First-principles data

crystal, space group, method, result
La2Ir3PdGe4, P-4m2, r2SCAN, field gradient Vzz (La) 5.24 ×10²¹ V/m²; field gradient's asymmetry (La) 0.53; quadrupole coupling size (La) 26.1 MHz; highest NQR line (La) 5.43 MHz; field gradient Vzz (Pd) 5.95 ×10²¹ V/m²; field gradient's asymmetry (Pd) 0.00
Y2Pt3GaAl4, "P-4m2, No. 115", r2SCAN, field gradient Vzz (Y) 5.17 ×10²¹ V/m²; field gradient's asymmetry (Y) 0.25; field gradient Vzz (Ga) -5.72 ×10²¹ V/m²; field gradient's asymmetry (Ga) 0.00; quadrupole coupling size (Ga) 23.7 MHz; highest NQR line (Ga) 11.8 MHz
Sr3Pd4Al4, Immm, r2SCAN, field gradient Vzz (Al) 1.09 ×10²¹ V/m²; field gradient's asymmetry (Al) 0.69; quadrupole coupling size (Al) 3.86 MHz; highest NQR line (Al) 1.08 MHz
LaRh3Sn2, "P6mm, No. 183", r2SCAN, field gradient Vzz (La) 19.2 ×10²¹ V/m²; field gradient's asymmetry (La) 0.00; quadrupole coupling size (La) 95.5 MHz; highest NQR line (La) 20.5 MHz; field gradient Vzz (Rh) -4.74 ×10²¹ V/m²; field gradient's asymmetry (Rh) 0.75